Computed values

## Cu$_{2}$HgSiTe$_{3}$Se [Cm]
r2SCAN+SOC results
remark: The undoped crystal's own electrons and holes change the coefficient by 10 μV/K or more up to 10¹⁸ per cm³ at 300 K, up to 10¹⁹ at 600 K and up to 10²⁰ at 900 K, and the second set's often at heavier doping and lower temperature too. Those values, of which some even have their sign reversed, hang on the gap, and on giving electrons and holes the same relaxation time. r2SCAN usually makes a gap too narrow. HSE06 gives these bands a gap of 0.59 eV
undoped conductivity over relaxation time (third, 300 K): 0.13 ×10¹⁸ per Ω m s
undoped conductivity over relaxation time (third, 600 K): 0.74 ×10¹⁸ per Ω m s
undoped conductivity over relaxation time (third, 900 K): 1.8 ×10¹⁸ per Ω m s

## LaGe5 [Immm]
LDA results
lowest optical phonon at the zone centre (negative if imaginary): 80.72 cm⁻¹